Calculated properties

## Ca4Ag3Au2 (P-3m1)
r²SCAN results
reflectance at 450 nm: 64 %
reflectance at 550 nm: 60 %
reflectance at 633 nm: 68 %
reflectance at 650 nm: 69 %

## TiCu2Al3 (Cmmm)
r²SCAN results
reflectance at 450 nm: 52 %
reflectance at 550 nm: 48 %
reflectance at 633 nm: 51 %
reflectance at 650 nm: 52 %

## rock salt DyAs
r²SCAN results
reflectance at 450 nm: 35 %
reflectance at 550 nm: 35 %
reflectance at 633 nm: 37 %
reflectance at 650 nm: 37 %

## Ba3Cu4Zn2 (C2/m)
r²SCAN results
reflectance at 450 nm: 54 %
reflectance at 550 nm: 59 %
reflectance at 633 nm: 61 %
reflectance at 650 nm: 62 %

## Ag2TeO4 (Fddd)
r²SCAN results
reflectance at 450 nm: 17 %
reflectance at 550 nm: 19 %
reflectance at 633 nm: 19 %
reflectance at 650 nm: 19 %

## Sr6In2O (Fm-3m)
r²SCAN results
reflectance at 450 nm: 53 %
reflectance at 550 nm: 45 %
reflectance at 633 nm: 46 %
reflectance at 650 nm: 46 %

## Mg5In6Bi (Immm)
r²SCAN results
reflectance at 450 nm: 84 %
reflectance at 550 nm: 85 %
reflectance at 633 nm: 85 %
reflectance at 650 nm: 85 %

## Ba2Ir3Al9 (Cmcm)
r²SCAN results
reflectance at 450 nm: 48 %
reflectance at 550 nm: 46 %
reflectance at 633 nm: 47 %
reflectance at 650 nm: 46 %